Computed values

r2SCAN predicts that Eu$_2$NiH$_6$ (I4/mmm) has an average QTAIM atomic volume of Eu of 17.7 Å3, an average QTAIM atomic volume of Ni of 12.2 Å3 and an average QTAIM atomic volume of H of 7.0 Å3. r2SCAN gives Sc10Ge3As3 (P-62m) an average QTAIM atomic volume of Sc of 13.1 Å3, an average QTAIM atomic volume of Ge of 30.6 Å3 and an average QTAIM atomic volume of As of 29.7 Å3. r2SCAN gives hexagonal LiBH4 (P63mc) an average QTAIM atomic volume of Li of 3.9 Å3, an average QTAIM atomic volume of B of 4.3 Å3 and an average QTAIM atomic volume of H of 11.3 Å3. r2SCAN+rVV10 gives C$_6$H$_{12}$N$_2$O$_4$ (P2$_1$) an average QTAIM atomic volume of C of 6.6 Å3, an average QTAIM atomic volume of H of 4.7 Å3, an average QTAIM atomic volume of O of 17.3 Å3 and an average QTAIM atomic volume of N of 12.7 Å3. r2SCAN+U gives Cs$_2$MnF$_6$ (Fm$\bar{3}$m) an average QTAIM atomic volume of Cs of 34.8 Å3, an average QTAIM atomic volume of Mn of 6.1 Å3 and an average QTAIM atomic volume of F of 15.5 Å3. r2SCAN+rVV10 predicts that RuHBrCl$_6$ (C2) has an average QTAIM atomic volume of Ru of 12.5 Å3, an average QTAIM atomic volume of H of 2.5 Å3, an average QTAIM atomic volume of Br of 33.4 Å3 and an average QTAIM atomic volume of Cl of 27.3 Å3. r2SCAN gives U$_2$Pt$_2$Sn (P4$_2$/mnm) an average QTAIM atomic volume of U of 20.3 Å3, an average QTAIM atomic volume of Pt of 23.4 Å3 and an average QTAIM atomic volume of Sn of 25.5 Å3. r2SCAN predicts that GaZr$_5$S$_8$ (C2/m) has an average QTAIM atomic volume of Ga of 29.2 Å3, an average QTAIM atomic volume of Zr of 13.2 Å3 and an average QTAIM atomic volume of S of 26.6 Å3.